[r²SCAN] rhombohedral AgInSeTe in R3m, (112̄0)-oriented surface, 6.7 Å film: mean distance to the nearest neighbour = 2.658 Å, distance between the film's outermost nuclei = 5.458 Å, shortest distance between two atoms = 2.570 Å
[GGA-PBEsol] NbAuGa in P-6m2, on the lattice of ZrAuGa: mean distance to the nearest neighbour = 2.653 Å, mean distance from the Nb site to its 14 nearest neighbours = 3.056 Å
[GGA-PBEsol] monoclinic Au₃AgSn₃ in Cm, on the lattice of Ni3AgSn3: mean distance to the nearest neighbour = 2.549 Å, mean distance from the Au site to its first shell of neighbours = 2.677 Å
[HSE] rhombohedral YSc₂AlN₄ in R3̄m, +1.6% biaxial strain in the (10-10) plane, other dimensions held: mean distance to the nearest neighbour = 2.230 Å, shortest distance from Al to its first shell of neighbours = 2.146 Å, longest distance from Al to its first shell of neighbours = 2.191 Å